germanium(IV) sulfide (I-42d, #122), electrons as charge carriers / PBEsol on HSE06 bands + SOC / carrier drift mobility in the a direction at 300 K 12 cm² V⁻¹ s⁻¹ / carrier drift mobility in the c direction at 300 K 20 cm² V⁻¹ s⁻¹